First-principles data

AsLa2Pd [Cmcm] by r²SCAN+rVV10 → cell volume 442.6 Å³, number of formula units Z 4
Cu2Mg11S12 [P-3m1] by DFT (r2SCAN) → cell volume (Z = 1) 431.8 Å³
B5GaN4P2 [Amm2] by GFN1-xTB (tight binding) → unit-cell volume 308.2 Å³, number of atoms in the cell 24
AgLiSe [F-43m] by SCAN0 → conventional cell volume (Z = 4) 231.3 Å³, volume per atom 19.28 Å³
AlBP2 [P3m1] by PET-OMat-S (machine-learned potential) → unit cell volume (Z = 1) 64.54 Å³, volume per atom 16.14 Å³
B1 CaO by r²SCAN+rVV10 → cell volume V (8 atoms) 110.2 Å³
CrB2O4 [P21/c] by DFT (r2SCAN) → unit cell volume 137.3 Å³, number of atoms in the cell 14
HfOs4Sc2W [R-3m] by DFT (r2SCAN) → conventional cell volume (hexagonal axes) 387.1 Å³, number of formula units Z 3
Ca2PPd6 [R-3m] by DFT (r2SCAN) → cell volume (hexagonal axes) 467.4 Å³, number of atoms in the cell 27
Ba2NbO6Sc [P4/mmm] by SCAN → cell volume 141.4 Å³, number of atoms in the cell 10
thortveitite-type Mn2O7P2 [C2/m] by r²SCAN+U → unit cell volume (Z = 2) 253.7 Å³
SnU [Pm-3m] by hybrid DFT (HSE06) → cell volume V 53.17 Å³, number of atoms in the cell 2
PdSe2Tl2 [Immm] by PET-OMAD-S (machine-learned potential) → cell volume V 251.5 Å³, number of atoms in the cell 10
CaGePtSi2 [I4mm] by r²SCAN+SOC → unit cell volume (Z = 2) 183.1 Å³, volume per atom 18.31 Å³
Al3As2InP2 [Cmm2] by hybrid DFT (HSE06) → volume of the conventional unit cell 365.2 Å³, number of formula units Z 2
chalcopyrite BeP2Si by PET-OMAD-S (machine-learned potential) → conventional cell volume (16 atoms) 263.9 Å³
γ-brass Cu5Zn8 by PET-OMat-S (machine-learned potential) → cell volume 697.1 Å³, number of formula units Z 4
Ag2CaGeSe4 [I-42m] by DFT (r2SCAN) → unit cell volume (Z = 2) 439.0 Å³, volume per atom 27.44 Å³
AgBrClNa [R3m] by PET-OMat-S (machine-learned potential) → unit cell volume (hexagonal axes, Z = 3) 293.4 Å³
Br5C2Ce2La2 [C2/m] by r²SCAN+rVV10 → cell volume 584.1 Å³, number of atoms in the cell 22
ThMgAl [P-62m] by DFT (r2SCAN) → conventional cell volume 225.2 Å³, number of atoms in the cell 9, volume per atom 25.02 Å³
MgNb2RuSe6 [P2/m] by r²SCAN+rVV10 → unit cell volume (80 atoms) 1586 Å³
Al2AsInSb2 [Cm] by DFT (r2SCAN) → cell volume 348.3 Å³, number of atoms in the cell 12
Ga4HgInS8 [P-42m] by DFT (r2SCAN) → unit cell volume (Z = 1) 328.3 Å³